Calculated properties

* VFe14Si in Cmmm: r²SCAN E$_{hull}$ 13 meV per atom, E$_{coh}$ per atom 4.76 eV/atom, DOS(E$_{F}$) 0.54 per eV per atom, bare Sommerfeld coefficient 20.5 mJ/(mol K²), volumetric mass density 7.63 g/cm3